Calculated properties

We ran r2SCAN on TiRuGa in I4mm and found that its resistivity–mean free path product along the worst axis is 28.9 ×10⁻¹⁶ Ω m².

When monoclinic Br6 H2 Pu1 in C2/c is calculated with r2SCAN+rVV10, the main component V<sub>zz</sub> of the EFG tensor at H is 1.84 ×10²¹ V/m², the EFG asymmetry parameter η at the H site is 0.01, the magnitude of the H quadrupole coupling constant is 0.127 MHz and the highest NQR transition frequency for H is 0.096 MHz.